{"formula": "tetragonal Pt₂PdCu₃", "sg": "P4/mmm", "xc": "DFT (PBEsol)", "cell volume V (Z = 1) [Å³]": 79.05, "volume per atom [Å³]": 13.18}
{"formula": "cubic V₃Re₄Si", "sg": "Im3̄m", "xc": "DFT (r2SCAN)", "cell volume V [Å³]": 217.1, "number of formula units Z": 2}
{"formula": "Mg2RuO4", "sg": "Cmce", "xc": "DFT (PBEsol)", "cell volume V (28 atoms) [Å³]": 304.8, "volume per atom [Å³]": 10.88}
{"formula": "ScNbC2", "sg": "R-3m", "xc": "DFT (PBEsol)", "cell volume V (hexagonal axes) [Å³]": 137.6, "number of formula units Z": 3}
{"formula": "monoclinic PbGe₇SeTe₇", "sg": "Cm", "xc": "DFT (r2SCAN)", "cell volume V [Å³]": 917.0, "number of atoms in the cell": 32}
{"formula": "hexagonal YCuSi", "sg": "P6₃/mmc", "xc": "DFT (PBEsol)", "cell volume V (6 atoms) [Å³]": 108.1}
{"formula": "tetragonal Sr₂ZrTiO₆", "sg": "I4/m", "xc": "DFT (PBE)", "cell volume V [Å³]": 264.1, "number of formula units Z": 2}
{"formula": "B2 TiCu", "xc": "vdW-DF-cx", "cell volume V [Å³]": 28.33, "number of formula units Z": 1}